CaSnSe$_2$ (P4/mmm) | r2SCAN+rVV10 | optical dielectric constant (real part, 633 nm) 11 | imaginary permittivity ε″ at 633 nm 18
Y5Rh4Pd (P4/mmm) | r2SCAN | unscreened Drude plasma energy 4.41 eV | minimum principal-axis bare plasma energy ħω_p,min 3.90 eV | position of the lowest plasmon resonance 11.28 eV | −Re(ε)/Im(ε) at a wavelength of 633 nm 0.56 | α$_s$ (opaque sample) 39 % | light transmittance τ$_v$ of a 10 nm layer 47 %
NaCuUTe$_3$ (Cmcm) | HSE06 | calculated band gap 1.50 eV
Al$_2$PuCmO$_6$ (Cm) | r2SCAN | heat of formation -3.45 eV/atom
Cu2SnS3 (Cc), holes | r2SCAN with spin–orbit coupling (remark: The undoped crystal's own electrons and holes change the coefficient by 10 μV/K or more up to 10¹⁹ per cm³ at 300 K, up to 10²⁰ at 600 K and up to 10²⁰ at 900 K, and the second set's often at heavier doping and lower temperature too. Those values, of which some even have their sign reversed, hang on the gap, and on giving electrons and holes the same relaxation time. r2SCAN usually makes a gap too narrow. HSE06 gives these bands a gap of 0.57 eV) | Seebeck coefficient at 300 K and a carrier concentration of 1e+18 cm⁻³ -7 μV K⁻¹ | Seebeck coefficient at 300 K and a carrier concentration of 1e+19 cm⁻³ 118 μV K⁻¹ | Seebeck coefficient at 300 K and a carrier concentration of 1e+20 cm⁻³ 143 μV K⁻¹ | Seebeck coefficient at 300 K and a carrier concentration of 1e+21 cm⁻³ 67 μV K⁻¹
zinc-blende GaP, vacancy–N defect pair (V$_{\mathrm{Ga}}$–N$_{\mathrm{P}}$) | HSE06 (remark: N_P–v_Ga can rearrange into a lower defect; v_Ga can rearrange into a lower defect) | pairing energy ((N$_{\mathrm{P}}$–V$_{\mathrm{Ga}}$)$^{×}$ formed from N$_{\mathrm{P}}^{×}$ + V$_{\mathrm{Ga}}^{×}$, energy cost of separating the pair) 0.05 eV | pairing energy ((N$_{\mathrm{P}}$–V$_{\mathrm{Ga}}$)′ formed from N$_{\mathrm{P}}^{×}$ + V$_{\mathrm{Ga}}$′, energy cost of separating the pair) 0.45 eV | pairing energy ((N$_{\mathrm{P}}$–V$_{\mathrm{Ga}}$)′′ formed from N$_{\mathrm{P}}^{×}$ + V$_{\mathrm{Ga}}$′′, energy cost of separating the pair) 0.44 eV | pairing energy ((N$_{\mathrm{P}}$–V$_{\mathrm{Ga}}$)′′′ formed from N$_{\mathrm{P}}^{×}$ + V$_{\mathrm{Ga}}$′′′, energy cost of separating the pair) 0.51 eV
Y$_3$CuGeSe$_7$ (P6$_3$), holes | r2SCAN with spin–orbit coupling | Seebeck coefficient at 300 K and a carrier concentration of 1e+18 cm⁻³ 486 μV K⁻¹ | Seebeck coefficient at 300 K and a carrier concentration of 1e+19 cm⁻³ 290 μV K⁻¹ | Seebeck coefficient at 300 K and a carrier concentration of 1e+20 cm⁻³ 122 μV K⁻¹ | Seebeck coefficient at 300 K and a carrier concentration of 1e+21 cm⁻³ 41 μV K⁻¹
PtCu3Au2 (Cmmm) | r2SCAN | modulus of rigidity (G) 50.2 GPa | Young's modulus 138 GPa | Poisson ratio 0.37 | calculated density 15.3 g/cm3 | bulk modulus of elasticity 175 GPa | universal anisotropy 1.7
Rb2CrCl3F (Immm) | r2SCAN+U+rVV10 | number of 4p electrons per rubidium atom in filled states 6.0 | occupied Rb 4p band center relative to the valence band maximum -11.28 eV | number of 3d electrons per chromium atom in filled states 4.4 | occupied Cr 3d band center relative to the valence band maximum -2.32 eV | number of 3p electrons per chlorine atom in filled states 5.7 | occupied Cl 3p band center relative to the valence band maximum -3.92 eV
a-Sn$_{0.48}$Zn$_{0.34}$In$_{0.18}$O$_{1.57}$ | r2SCAN+rVV10 (remark: a learned potential made the glass) | mass density (ρ) 6.399 g/cm3 | Young's modulus 121.114 GPa | mean cationic coordination number ⟨CN⟩ 5.409 | mean bond length ⟨d⟩ 2.069 Å | formation energy per atom -1.721 eV/atom
Cu$_3$PTe$_2$S$_2$ (Pmn2$_1$) | Boltzmann equation in r2SCAN (remark: without scattering by electrons) | r2SCAN anisotropy ratio (max/min) of the lattice thermal conductivity κ$_L$ at 300 K 1.14 | lattice thermal conductivity along the least conductive direction at 300 K (r2SCAN) 1.27 W/(m K) | orientation-averaged phonon thermal conductivity at 300 K from r²SCAN Boltzmann transport calculations 1.38 W/(m K)
P21/m ZrTe3(001) on Fm-3m Ba2MgWO6(110) | r2SCAN+rVV10 (remark: this method failed a lab check: work of separation) | work of separation per unit area 0.406 J m⁻²
BaSr$_5$As$_3$ (P1) | r2SCAN | heat of formation -1.09 eV/atom
CdIn4P4Se (R3m), electrons | r2SCAN with spin–orbit coupling | maximum S²σ/τ at 300 K 1.1 ×10¹⁰ W/(m K² s) | maximum S²σ/τ at 600 K 3.0 ×10¹⁰ W/(m K² s) | maximum S²σ/τ at 900 K 5.3 ×10¹⁰ W/(m K² s)
CaAg$_2$GeSe$_4$ (I222) | HSE06 with spin–orbit coupling | σ$_{aa}$/τ at zero doping and T = 300 K 6.6e-06 ×10¹⁸ per Ω m s | σ$_{aa}$/τ at zero doping and T = 600 K 0.0084 ×10¹⁸ per Ω m s | σ$_{aa}$/τ at zero doping and T = 900 K 0.12 ×10¹⁸ per Ω m s | σ$_{bb}$/τ at zero doping and T = 300 K 2.2e-06 ×10¹⁸ per Ω m s | σ$_{bb}$/τ at zero doping and T = 600 K 0.0031 ×10¹⁸ per Ω m s | σ$_{bb}$/τ at zero doping and T = 900 K 0.046 ×10¹⁸ per Ω m s
Cu$_2$As (P4/nmm), (201)-oriented surface | r2SCAN | vacuum work function 5.01 eV